First-principles data

Formula, Symmetry, Method, Remark, Effective mass of electrons [m0], lab value
ordered Rb₂MgSn₀.₅Si₀.₅, Amm2, HSE06, -, 0.13, -
Mg₂CdS₂Se, Cmc2₁, PBEsol, -, 0.21, -
Tl₆O₂Se, P31m, r2SCAN+rVV10, -, 0.36, -
R-Nb2O5, C2/m, TASK, -, 0.68, Nb2O5 (phase not stated): electron mass 3 m_e (density-of-states)
K4NiPdS4, C2/m, r2SCAN, doubtful: two programs disagree under PBEsol, 0.79, -
ordered Sc₂S₀.₅Se₀.₅Te₂, Cm, rVV10, doubtful, 0.62, -
Sc4O4S3, Amm2, r2SCAN, -, 0.40, -
Li₃RuCl₈, C222, r2SCAN, -, 6.20, -